compound; symmetry; system; experiment; theory; remark; result
Mg3Hf3NiPd5; Cmm2; at 4 GPa; -; PET-MAD-S 1.6 (machine-learned potential); -; lowest optical phonon at the zone centre (negative if imaginary) 41.74 cm⁻¹
Pr3ReO8; P21/c; -; -; r2SCAN; -; "nearest neighbours (Re–O) 1.81 Å; nearest neighbours (Pr–O) 2.29 Å"
Li2FeV(P2O7)2; P1; -; -; HSE06; -; "sizes of the largest moments within atomic spheres (Fe) 4.08 μB; sizes of the largest moments within atomic spheres (V) 1.55 μB"
SrMg3Au3; P6_3/m; -; -; r2SCAN; -; "mean Bader charge (Sr) 1.42 e; mean Bader charge (Mg) 1.42 e; mean Bader charge (Au) -1.89 e"
Ti3B4(001) [Immm] grown on ScAl3(111) [Pm-3m]; -; -; -; r2SCAN+rVV10; -; "work of separation 2.63 J/m²; shortest distance across 2.37 Å; contact potential -0.555 eV"
Zr4PdNi; I422; -; -; PET-OMat-S (machine-learned potential); -; volume 19.4 Å³ per atom
Ni3Au2Ga8; Cmmm; -; -; r2SCAN; -; "nearest neighbours (Ni–Ga) 2.46 Å; nearest neighbours (Au–Ga) 2.58 Å"
BiAlO3; Pcca; -; BiAlO3 (perovskite, R3c): density = 8.201 g/cm³ (from unit-cell volume); r2SCAN; -; "energy above hull 46 meV/atom; cohesive energy 5.15 eV/atom; density 7.07 g/cm³; formation energy with spin-orbit coupling -2.178 eV/atom"
GeSiC2; R3m; +1% uniaxial strain along [0001]; -; r2SCAN; -; "lowest optical phonon at the zone centre (negative if imaginary) 179.2 cm⁻¹; mean lattice thermal conductivity at 300 K 189.5 W/(m K); lattice thermal conductivity across the c axis at 300 K 217.6 W/(m K); lattice thermal conductivity along the c axis at 300 K 133.3 W/(m K); mean lattice thermal conductivity at 300 K with a single isotope of each element 245.1 W/(m K)"
Sc2HfRh5Si2; P4/mbm; -; -; r2SCAN; -; states at the Fermi level 0.36 per eV per atom
K2Mg3SiP4; C2; Ag substituting for Mg (site 1 of 3), 1 in 9; -; HSE06; -; substitution energy 2.42 eV
kappa-Al2O3; -; vacancy on the O sublattice, site 4a at 0.02 0.17 0.14, in the growth that favours it most; -; r2SCAN with HSE06 band edges; -; formation energy with Fermi level in mid gap 1.29 eV
Hg3O2Cl2; P2_1/c; -; -; r2SCAN+SOC; The undoped crystal's own electrons and holes change the coefficient by 10 μV/K or more up to 10¹⁹ per cm³ at 600 K and up to 10²⁰ at 900 K, and the second set's often at heavier doping and lower temperature too. Those values, of which some even have their sign reversed, hang on the gap, and on giving electrons and holes the same relaxation time. r2SCAN usually makes a gap too narrow. HSE06 gives these bands a gap of 1.29 eV; "undoped conductivity over relaxation time (third, 300 K) 9.4e-05 ×10¹⁸ per Ω m s; undoped conductivity over relaxation time (third, 600 K) 0.047 ×10¹⁸ per Ω m s; undoped conductivity over relaxation time (third, 900 K) 0.47 ×10¹⁸ per Ω m s"
Ca(100) [Fm-3m] grown on SrO(100) [Fm-3m], fit 2; -; -; -; r2SCAN+rVV10; -; "shortest distance across 2.33 Å; interface dipole 2.45 eV"
Ca3BeN2O; P4/mmm; -; -; B3LYP; -; calculated smallest direct gap 2.878 eV
Na2HPO3; P2_1/c; electrons; -; HSE06+SOC; -; "Seebeck coefficient at 900 K (doping 1e+18 per cm³) -709 μV/K; Seebeck coefficient at 900 K (doping 1e+19 per cm³) -510 μV/K; Seebeck coefficient at 900 K (doping 1e+20 per cm³) -313 μV/K; Seebeck coefficient at 900 K (doping 1e+21 per cm³) -122 μV/K"
NiRh4Zn2Sn; P4/mmm; -; -; r2SCAN; -; "interband ε2 (0.5 eV) 34; interband ε2 (0.75 eV) 40; interband ε2 (1 eV) 40; interband ε2 (1.25 eV) 34; interband ε2 (1.5 eV) 29; interband ε2 (2 eV) 24"
Sc2BiO; P4/nmm; -; -; r2SCAN; -; volume 18.7 Å³ per atom
full-Heusler YPd2Sb; -; electrons; -; r2SCAN+SOC; The undoped crystal's own electrons and holes change the coefficient by 10 μV/K or more up to 10²¹ per cm³ at 300 K, up to 10²¹ at 600 K and up to 10²¹ at 900 K, and the second set's often at heavier doping and lower temperature too. Those values hang on the overlap, and on giving electrons and holes the same relaxation time. HSE06 gives these bands no gap; "Seebeck coefficient at 900 K (doping 1e+18 per cm³) -15 μV/K; Seebeck coefficient at 900 K (doping 1e+19 per cm³) -15 μV/K; Seebeck coefficient at 900 K (doping 1e+20 per cm³) -15 μV/K; Seebeck coefficient at 900 K (doping 1e+21 per cm³) -14 μV/K"
Rb2S3; Cmc2_1; -; -; r2SCAN+SOC; -; "undoped conductivity over relaxation time (a, 900 K) 0.0013 ×10¹⁸ per Ω m s; undoped conductivity over relaxation time (b, 900 K) 0.00010 ×10¹⁸ per Ω m s; undoped conductivity over relaxation time (c, 900 K) 0.00066 ×10¹⁸ per Ω m s"
24R-SiC; R3m; Ni on Si's site, site 3a at 0 0 0.71, in the growth that favours it most; -; r2SCAN with HSE06 band edges; -; "formation energy with Fermi level at valence band top (charge +2) 3.20 eV; formation energy with Fermi level at valence band top (charge +1) 3.44 eV; formation energy with Fermi level at valence band top (charge 0) 4.26 eV; formation energy with Fermi level at valence band top (charge -1) 5.70 eV; formation energy with Fermi level at valence band top (charge -2) 8.38 eV"
YSc3Te6; P2_1/m; -; -; r2SCAN+rVV10; -; "field gradient Vzz (Y) -1.36 ×10²¹ V/m²; field gradient's asymmetry (Y) 0.75"
NiTaO(PO4)2; Pnma; -; -; r2SCAN+U; -; sizes of spin moments (with spin-orbit coupling, Ni) 1.80 μB
Ti2PtAl3; R-3m; -; -; SevenNet-0 (machine-learned potential); -; energy of formation -0.74 eV per atom